Computed values

## B1 Ga1 P2 [P3m1]
r2SCAN+rVV10 results
cell volume V (Z = 1): 62.62 Å³

## MgZnTe2 [P-4m2]
SCAN results
unit-cell volume: 123.5 Å³
number of atoms in the cell: 4

## TaC (tantalum carbide) [Cmcm]
PET-MAD-S 1.6 (machine-learned potential) results
unit cell volume (Z = 4): 98.22 Å³

## Cd4 Hg1 Se3 Te2 [Cm]
PBEsol results
cell volume: 613.1 Å³
number of formula units Z: 2

## Cu1 Fe4 Sc5 [P4/mmm]
SevenNet-0 (machine-learned potential) results
cell volume: 156.9 Å³
number of atoms in the cell: 10
volume per atom: 15.69 Å³

## CsSn2I5 [I4/mcm]
r2SCAN+rVV10 results
unit cell volume (Z = 4): 1297 Å³

## Cu2ZnGeSe4 (copper zinc germanium selenide) [P-42c]
r2SCAN results
volume of the unit cell: 348.3 Å³
number of atoms in the cell: 16

## Hf1 N2 Zr1 [R-3m]
PET-MAD-S 1.6 (machine-learned potential) results
unit cell volume (hexagonal axes): 142.9 Å³
number of formula units Z: 3

## Ge1 N8 Si4 Zr1 [Pm]
MACE-MPA-0 (machine-learned potential) results
cell volume: 168.0 Å³
number of atoms in the cell: 14

## O10 Sn2 Ti1 Zn2 Zr1 [Cm]
PBEsol results
volume of the conventional unit cell: 410.6 Å³
number of formula units Z: 2

## Al2 Ni1 [I4/mcm]
r2SCAN results
cell volume: 163.1 Å³
number of atoms in the cell: 12

## Ba4Zr3O10 [I4/mmm]
vdW-DF-C09 results
cell volume V (34 atoms): 527.3 Å³
volume per atom: 15.51 Å³